DFT results

formula, symmetry, case, theory, remark, result
Ti3MnPd4, No. 123, -, SG4, -, D(E) averaged from about 0.2 eV below to about 0.2 eV above EF 0.636 states/eV per atom
Ba4AgGe3, No. 25, -, r²SCAN, -, shortest Ag–Ge distance 2.66 Å; shortest Ge–Ge distance 2.74 Å; shortest Ba–Ag distance 3.42 Å; shortest Ba–Ge distance 3.43 Å
Ge2Te3, No. 1, -, r2SCAN+D4, -, magnetization M 0.0 μB/atom
ordered Zr0.25Ti0.75Sb(11-20), No. 146, terminated by Sb over TiSb, r²SCAN, -, electron work function 4.7 eV
LiOsGe4, I4/mcm, -, "the Boltzmann equation for a metal (r2SCAN, scaled by Ziman's formula, with PBEsol's spin-orbit correction)", -, "r2SCAN Ziman electron-phonon resistivity at 77 K, SOC-corrected where applicable 10.64 μΩ·cm"
TaV2B6, P6/mmm, -, r²SCAN, "metallic, and in good metals electrons carry most of the heat", bulk-to-shear modulus ratio 1.26; longitudinal sound velocity vL 8.93 km/s; vt 5.54 km/s; average sound velocity 6.11 km/s; θD 899 K; amorphous limit of the lattice thermal conductivity 2.7 W m-1 K-1
strontium indium sulfide (SrIn2S4), No. 70, "Sr_In, site 32h at 0.09 0 0.95", HSE06, further charges may be stable, (2+/3+) level relative to the valence band maximum 0.38 eV; (2+/3+) level's depth below the conduction band minimum 2.83 eV; (+/2+) level relative to the valence band maximum 0.53 eV; (+/2+) level's depth below the conduction band minimum 2.69 eV; (-/+) level relative to the valence band maximum 0.89 eV; (-/+) level's depth below the conduction band minimum 2.33 eV
VZn3 on AlGaN2(10-10), -, -, r²SCAN, -, interface energy E_int 1.57 J/m2
Fe2Pt, No. 141, -, r²SCAN, -, highest magnetic moment on any atom 3.14 μ_B; saturation magnetization 1.85 T; magnitude of the spin polarization at the Fermi level 60 %; E(lowest non-FM order) − E(FM) 78 meV per magnetic atom
Y2AuZn7, No. 115, -, r²SCAN, -, reflectance at 450 nm 39 %; reflectance at 550 nm 61 %; reflectance at 633 nm 72 %; reflectance at 650 nm 74 %
BaGe(BO3)2, No. 148, -, HSE06, -, ε∞ 3.00; refractive index 1.73; refractive index anisotropy (Δn) 0.089; below-gap reflectance 0.072; clamped-ion polarisability 11.2 Å³ per formula unit
VWSb, No. 139, -, r2SCAN + spin-orbit coupling, -, magneto-crystalline anisotropy energy density K_MCA -1.54 MJ/m³; magnetocrystalline anisotropy energy -0.55 meV per magnetic atom
V2Pd8NiRu, No. 12, +1.6% uniaxial strain along [010], PET-OMat-S (machine-learned potential), -, cell volume per atom 14 A^3/atom
Na2LaTcN4, No. 31, -, r²SCAN, -, cell volume per atom 17 A^3/atom
Sc4SnTe4, C2/m, elements: metals, r²SCAN, -, minimum anti-site pair energy 0.76 eV
CsScS2, No. 194, at 2 GPa, r2SCAN+SOC, -, electron band mass 0.55 m_e
RaRhF5, No. 71, -, r²SCAN, -, avg. Bader charge (Ra) 1.79 e; avg. Bader charge (Rh) 1.65 e; avg. Bader charge (F) -0.69 e
ZnMoTeO6, No. 18, -, HSE06, -, calculated smallest direct gap 4.25 eV
Ca5Cu2Rh2O12, No. 1, -, r²SCAN, -, modulus of elasticity in shear 39.4 GPa; modulus of elasticity 104 GPa; ν 0.32; D_calc 4.54 g/cm^3; modulus of hydrostatic compression 95.7 GPa; AU 1.2
C24H32N6O2S4, P-1, -, HSE06, -, calculated smallest direct gap 2.73 eV; calculated band gap with SOC 2.73 eV
hexagonal Si3N4(10-10) covered by cubic PbSe(111), -, -, r2SCAN+rVV10 with HSE06 band edges, -, valence-band offset (PbSe minus Si3N4) 1.25 eV
"F-43m TiPtSn(110) on Immm Na2PtO2(001), fit 2", -, -, r2SCAN+rVV10, -, work of separation W_sep 1.07 J/m2; minimum interfacial distance 1.91 Å; interfacial dipole 2.21 eV
Mg5Sn2Ge2, No. 64, -, r²SCAN, -, imaginary dielectric function ε2 (interband only) at 3 eV 21; imaginary dielectric function ε2 (interband only) at 5 eV 4.4
V2MoRu, No. 225, -, PBEsol, -, νH 0.294; polycrystalline longitudinal sound velocity 6.880 km/s; shear sound speed (polycrystalline) 3.718 km/s; elastic Debye temperature θD 518.7 K